Computed values

We ran r²SCAN on orthorhombic Sc2AgAl3 (Fmmm) and found that its plasma frequency is 4.02 eV, its rms Fermi velocity is 4.39 ×10⁵ m/s, its resistivity times mean free path is 14.7 ×10⁻¹⁶ Ω m², its lowest plasma frequency is 3.76 eV, its highest plasma frequency is 4.39 eV and its resistivity times mean free path along best axis is 12.9 ×10⁻¹⁶ Ω m².